At the r2SCAN+rVV10 level, Hf₃Sn [P6₃/mmc, No. 194] shows a M_tot per f.u. of 0.00 μB.
At the DFT (r2SCAN) level, MnPd₅Sn [P4/mmm, No. 123] shows a M_tot per f.u. of 4.39 μB.
At the DFT (r2SCAN) level, LiLaPd₂ [Fm3̄m, No. 225] shows a M_tot per f.u. of 0.00 μB.
According to DFT (r2SCAN), Ca₆Pt₅ [C2/m, No. 12] has a M_tot per f.u. of 0.00 μB.
According to DFT (LDA), CoO [Cmc2₁, No. 36] has a M_tot per f.u. of 0.00 μB.
According to DFT (r2SCAN), CaTa11Si24 [C2] has a M_tot per f.u. of 0.00 μB.
At the DFT (r2SCAN) level, ScC [I4/mmm, No. 139] shows a M_tot per f.u. of 0.00 μB.
At the DFT (r2SCAN) level, Hf₂SnP [P6₃/mmc, No. 194] shows a M_tot per f.u. of 0.00 μB.
At the r2SCAN+rVV10 level, NaCaTa2O6 [Amm2] shows a M_tot per f.u. of 0.00 μB.
At the DFT (r2SCAN) level, NaPdMnF₆ [P4₂nm, No. 102] (remark: another spin order may be lower) shows a M_tot per f.u. of 4.00 μB.
According to DFT (r2SCAN), TbZn₂Ga₂ [I4/mmm, No. 139] (remark: 4f moments left out) has a M_tot per f.u. of 0.00 μB.
According to DFT (LDA), PbSrRu₂O₆ [Imm2, No. 44] (remark: another spin order may be lower) has a M_tot per f.u. of 2.49 μB.